{"formula": "Co6Mn2Si3Ti", "sg": "#71", "xc": "r2SCAN", "volume of the conventional unit cell (Z = 2) [Å³]": 267.8}
{"formula": "MnNi3SeTe3", "sg": "#160", "xc": "PBEsol", "volume of the conventional unit cell (hexagonal axes) [Å³]": 498.5, "number of formula units Z": 3}
{"formula": "Pt5Cd", "sg": "Cmmm", "xc": "r²SCAN+rVV10", "cell volume (12 atoms) [Å³]": 187.0}
{"formula": "cubic perovskite CaO3Sn", "xc": "PBEsol", "cell volume V [Å³]": 65.12, "number of formula units Z": 1}
{"formula": "GeO5Sc2", "sg": "#15", "xc": "HSE06", "volume of the unit cell (96 atoms) [Å³]": 1215, "volume per atom [Å³]": 12.66}
{"formula": "BaO6SrTi2", "sg": "#123", "xc": "r2SCAN", "unit cell volume (10 atoms) [Å³]": 123.8}
{"formula": "Ca5N6Ti2", "sg": "#15", "xc": "r2SCAN", "unit cell volume (52 atoms) [Å³]": 829.9, "volume per atom [Å³]": 15.96}
{"formula": "PSc2Sn", "sg": "#63", "xc": "r2SCAN", "unit cell volume [Å³]": 343.4, "number of formula units Z": 4}
{"formula": "Co2Fe2SiTi3", "sg": "#115", "xc": "r2SCAN", "unit-cell volume [Å³]": 98.48, "number of formula units Z": 1}
{"formula": "CSe2", "sg": "#20", "xc": "r²SCAN-L", "unit cell volume (Z = 8) [Å³]": 507.3}
{"formula": "BaCoGeO", "sg": "#129", "xc": "r²SCAN+rVV10", "unit cell volume (8 atoms) [Å³]": 138.2}
{"formula": "LuO6Pb2Sb", "sg": "#146", "xc": "r2SCAN", "unit cell volume (hexagonal axes) [Å³]": 426.3, "number of atoms in the cell": 30}
{"formula": "In2AlP2As", "sg": "P3m1", "xc": "PET-OMAD-S (machine-learned potential)", "volume of the conventional unit cell [Å³]": 147.2, "number of formula units Z": 1}
{"formula": "AlCuRh", "sg": "#47", "xc": "PBEsol", "unit cell volume [Å³]": 47.14, "number of formula units Z": 1}
{"formula": "N4Sc2SnZn", "sg": "#6", "xc": "PET-OMAD-S (machine-learned potential)", "unit cell volume (Z = 1) [Å³]": 110.2}
{"formula": "HfO6SnSr2", "sg": "#225", "xc": "PBE", "conventional cell volume (Z = 4) [Å³]": 562.3}
{"formula": "MgTi3N", "sg": "Pm-3m", "xc": "r2SCAN", "unit cell volume (5 atoms) [Å³]": 72.95, "volume per atom [Å³]": 14.59}
{"formula": "Mg2Pb4S3Se3", "sg": "#8", "xc": "r2SCAN", "cell volume (24 atoms) [Å³]": 600.0, "volume per atom [Å³]": 25.00}
{"formula": "GeNi4Si3", "sg": "#4", "xc": "MACE-MPA-0 (machine-learned potential)", "cell volume [Å³]": 199.6, "number of formula units Z": 2}
{"formula": "C3Mo4Zn3Zr2", "sg": "#15", "xc": "r2SCAN", "cell volume [Å³]": 669.6, "number of formula units Z": 4, "volume per atom [Å³]": 13.95}
{"formula": "K2MgGeS4", "sg": "I-42m", "xc": "LDA", "cell volume V [Å³]": 352.7, "number of atoms in the cell": 16, "volume per atom [Å³]": 22.05}
{"formula": "Cd2MgO6Zn3", "sg": "#5", "xc": "PBE", "cell volume V (24 atoms) [Å³]": 327.9, "volume per atom [Å³]": 13.66}
{"formula": "GeTi", "sg": "#123", "xc": "optB88-vdW", "cell volume V [Å³]": 31.80, "number of formula units Z": 1, "volume per atom [Å³]": 15.90}
{"formula": "Be2Pb2SSe3", "sg": "#156", "xc": "MACE-MPA-0 (machine-learned potential)", "unit cell volume (8 atoms) [Å³]": 203.9}